At the a calculation of effective masses (r2SCAN on HSE06's structure, without spin-orbit coupling) level, monoclinic aluminum niobate shows an electron density-of-states effective mass of 3.49 m_e, a DOS effective mass md* for holes of 6.92 m_e, an average hole effective mass of 4.28 m_e, a minimum CB to CB+1 separation ΔE_min around the CBM of 0.34 eV, a lightest principal electron mass of 0.69 m_e and an energy separation between the CBM and the opposite-spin conduction band edge of 0.00 eV.